Simulation summary

## GeTe (germanium telluride) (Cmcm)
r²SCAN+rVV10 results
energy above the convex hull: 83 meV per atom
atomization energy per atom: 3.27 eV per atom
mass per unit volume: 6.02 g/cc
ΔEf with SOC: 0.023 eV per atom
measured: GeTe (R3m): cohesive energy = 589 kJ/mol (heats of formation), density = 6.2 g/cm³, formation enthalpy = -7.8 kcal/mol (298 K)

## CuAs2F8 (C2/m)
r²SCAN+rVV10 results
energy above the convex hull: 120 meV per atom
atomization energy per atom: 3.63 eV per atom
mass per unit volume: 3.66 g/cc

## Rb3Pb2NpS6 (C2/m)
r²SCAN+rVV10 results
energy above the convex hull: 0.0 meV per atom
atomization energy per atom: 3.96 eV per atom
mass per unit volume: 5.29 g/cc
ΔEf with SOC: -1.246 eV per atom

## Cs₂TiF₆ (cesium hexafluorotitanate) (P3̄m1)
r2SCAN results
energy above the convex hull: 0.0 meV per atom
atomization energy per atom: 4.81 eV per atom
mass per unit volume: 4.28 g/cc
measured: density = 4.1 g/cm³

## Li4UF8 (Pnma)
r²SCAN+U results
energy above the convex hull: 13 meV per atom
mass per unit volume: 4.93 g/cc

## C₁₂H₁₀Cl₂CuN₂O₅ (P1̄)
r²SCAN+rVV10 results
energy above the convex hull: 180 meV per atom
atomization energy per atom: 5.02 eV per atom
mass per unit volume: 2.02 g/cc

## Cl8 Mn1 Pb2 Sr1 (P2/m)
r²SCAN+U+rVV10 results
energy above the convex hull: 73 meV per atom
mass per unit volume: 4.01 g/cc
ΔEf with SOC: -1.692 eV per atom

## Ba2 S4 Te1 (P2₁/m)
r²SCAN+rVV10 results
energy above the convex hull: 59 meV per atom
atomization energy per atom: 4.17 eV per atom
mass per unit volume: 4.37 g/cc
ΔEf with SOC: -1.414 eV per atom

## Ca₃Al₂Ge₃O₁₂ garnet
r2SCAN results
energy above the convex hull: 0.0 meV per atom
atomization energy per atom: 5.74 eV per atom
mass per unit volume: 4.36 g/cc
measured: density = 4.37 g/cm³ (garnet, powder, buoyancy in n-octane)

## Bi1 Pu2 Rb3 Se6 (C2/m)
r²SCAN+rVV10 results
energy above the convex hull: 0.0 meV per atom
atomization energy per atom: 3.91 eV per atom
mass per unit volume: 6.22 g/cc

## Ru1 Si3 Y3 (C2/m)
r2SCAN results
energy above the convex hull: 0.0 meV per atom
atomization energy per atom: 5.58 eV per atom
mass per unit volume: 5.28 g/cc

## Cu1 Fe1 La2 O6 (P2₁/c)
r²SCAN+U results
energy above the convex hull: 0.0 meV per atom
mass per unit volume: 6.92 g/cc